Simulation summary

[PET-MAD-S 1.6 (machine-learned potential)] lithium yttrium telluride LiYTe2 [#156]: cell volume = 125.9 Å³, number of formula units Z = 1, volume per atom = 31.48 Å³
[PBEsol] Ca2Ta2Ni11Pd [I4/mmm]: cell volume = 413.9 Å³, number of atoms in the cell = 32
[r2SCAN+rVV10] ZnSn2SiO5 [#2]: cell volume = 291.6 Å³, number of formula units Z = 2
[r²SCAN] intermetallic Ba5SrPt4 [#12]: cell volume = 772.8 Å³, number of formula units Z = 2, volume per atom = 38.64 Å³
[r2SCAN+rVV10] Cd2SiTe4 [#82]: cell volume (Z = 2) = 451.8 Å³
[r²SCAN] PrIrIn2 [Cmcm]: cell volume (Z = 4) = 368.3 Å³
[r²SCAN] intermetallic MnCoAl2 [#123]: cell volume = 49.48 Å³, number of atoms in the cell = 4
[PET-OMat-S (machine-learned potential)] barium yttrium copper silicide BaYCu2Si2 [#164]: cell volume (6 atoms) = 130.3 Å³
[PET-OMat-S (machine-learned potential)] TaNbAu6Zn4 [P4/mmm]: cell volume = 401.1 Å³, number of atoms in the cell = 24, volume per atom = 16.71 Å³
[PET-MAD-S 1.6+D3(BJ) (machine-learned potential)] NaLi3H4Se4 [#5]: cell volume (24 atoms) = 451.4 Å³
[r2SCAN+rVV10] cesium indium gallium bromide Cs2InGaBr6 [#225]: cell volume = 1371 Å³, number of atoms in the cell = 40
[r2SCAN+rVV10] BiSCl [#11]: cell volume = 169.5 Å³, number of formula units Z = 2